Calculated properties

## SrZrV2O8 [P-3m1, No. 164]
r²SCAN+D3(BJ) results
calculated smallest valence-to-conduction band gap at the same k-point: 3.451 eV

## ordered PbS0.5Se0.25Te0.25 [I-4m2, No. 119]
DFT-LDA results
remark: doubtful: the gap is so narrow that the bands may be crossed or inverted
calculated smallest valence-to-conduction band gap at the same k-point: 0.063 eV